DFT results

| compound | symmetry | case | functional | result |
|---|---|---|---|---|
| HfMnAs₂ | No. 164 | - | r2SCAN | reflectance (λ = 450 nm) 41 %; reflectance (λ = 550 nm) 47 %; reflectance (λ = 633 nm) 52 %; reflectance (λ = 650 nm) 53 % |
| ScAlN2 | P3m1 | - | r2SCAN | heat of formation -1.69 eV atom⁻¹ |
| Y₄Co₂InGe₄ | No. 12 | (1 0 0) facet, terminated by a half-occupied layer of In, with Ge beneath | r2SCAN | μ_loc (topmost Co atoms) 1.47 Bohr magnetons |
| Mg₃PtZn | No. 59 | - | r2SCAN | principal component of the electric field gradient at the zinc site -6.83 ×10²¹ V/m²; η of the EFG at Zn 0.60; Zn quadrupolar coupling constant CQ (absolute value) 20.1 MHz; highest Zn NQR frequency 5.69 MHz |
| Ca₃Ga₂P₄ | No. 15 | - | HSE06 + SOC | σ/τ (undoped, 900 K) 0.00019 ×10¹⁸ per Ω m s |
| ScAlSn | No. 63 | Sn-119 Moessbauer spectrometry | r2SCAN | chemical isomer shift of tin relative to SnO₂ or CaSnO₃ 1.88 mm/s; ΔEQ(Sn) 0.82 mm/s; principal component of the electric field gradient at the tin site -8.95 ×10²¹ V/m²; η of the EFG at Sn 0.84 |
| Ti₅CrGa₂ | No. 115 | - | r2SCAN | mean atomic volume 15.9 Å³/atom |
| K₂NaTcO₄ | No. 82 | - | r2SCAN | energy above hull (E_hull) 42 meV atom⁻¹; cohesive energy 4.27 eV atom⁻¹; mass density 3.25 g cm⁻³ |